Simulation summary

According to r²SCAN shifted to the HSE06 gap, Pb3Cs2 (No. 15) has an α_direct at λ = 589 nm of 40 per μm and an ideal solar cell efficiency for a 0.5 μm thick absorber with direct absorption only of 1.7 %.
At the r²SCAN+U shifted to the HSE06 gap level, ZrURa2O6 (No. 225) shows an α_direct at λ = 589 nm of 0.00 per μm and an ideal solar cell efficiency for a 0.5 μm thick absorber with direct absorption only of 15.0 %.
At the r²SCAN+U shifted to the HSE06 gap level, VZnTl2F6 (No. 225) shows an α_direct at λ = 589 nm of 0.00 per μm and an ideal solar cell efficiency for a 0.5 μm thick absorber with direct absorption only of 1.5 %.
According to r²SCAN shifted to the HSE06 gap, GeV4S8 (I-4m2) has an α_direct at λ = 589 nm of 10 per μm and an ideal solar cell efficiency for a 0.5 μm thick absorber with direct absorption only of 27.7 %.
At the r²SCAN shifted to the HSE06 gap level, Zn3HgS4 (No. 215) shows an α_direct at λ = 589 nm of 0.00 per μm and an ideal solar cell efficiency for a 0.5 μm thick absorber with direct absorption only of 14.0 %.
According to r²SCAN shifted to the HSE06 gap, Cr4FeCdS8 (No. 216) has an α_direct at λ = 589 nm of 3.6 per μm and an ideal solar cell efficiency for a 0.5 μm thick absorber with direct absorption only of 18.1 %.